[DFT-PBEsol] indium oxyfluoride (space group No. 14), lattice fixed to that of ScOF (remark: doubtful): mean electronic relative permittivity = 3.762, long-wavelength refractive index (mean over directions) = 1.940
[DFT-PBEsol] LaSeO3F (space group P-1): mean electronic relative permittivity = 2.995, long-wavelength refractive index (mean over directions) = 1.730
[DFT (r2SCAN)] CdGaAlSTe3 (space group No. 1): mean electronic relative permittivity = 7.068, long-wavelength refractive index (mean over directions) = 2.659
[DFT-PBEsol] ordered Mg0.5Cd0.5Se (space group No. 115), (100) plane strained biaxially by +0.75% (remark: doubtful): mean electronic relative permittivity = 6.015, long-wavelength refractive index (mean over directions) = 2.453
[SOGGA11] SnC (space group P42/mnm) (remark: doubtful): mean electronic relative permittivity = 9.454, long-wavelength refractive index (mean over directions) = 3.075
[DFT-PBEsol] NaLuPo2 (space group No. 166), uniaxially strained by +1.6% along [11-20] (remark: doubtful): mean electronic relative permittivity = 9.463, long-wavelength refractive index (mean over directions) = 3.076
[DFT (r2SCAN)] ordered Mg0.5Cd0.25Zn0.25Se0.75S0.25 (space group No. 38): mean electronic relative permittivity = 5.035, long-wavelength refractive index (mean over directions) = 2.244
[DFT (r2SCAN)] RaCaBr4 (space group No. 12): mean electronic relative permittivity = 3.173, long-wavelength refractive index (mean over directions) = 1.781